DFT results

crystal	space group	functional	result
Al4Ca12Fe4O48Si4TiZr7	P1	r²SCAN+U	cell volume V (80 atoms) 978.4 Å³; volume per atom 12.23 Å³
K2Na2PCl	Pmn21	WC	cell volume V (Z = 2) 336.9 Å³